We ran the study of a defect in HSE06 (with r2SCAN+rVV10's lattice and size correction) on V_Se in SbAsSe3 (Pnma, orthorhombic) and found that its HSE06 defect acceptor level above the VBM is 0.81 eV, its distance of the deepest anion-vacancy transition level from the closest band edge in HSE06 is 0.30 eV and its depth of the defect donor level from the conduction band edge (HSE06 hybrid functional) is 0.30 eV.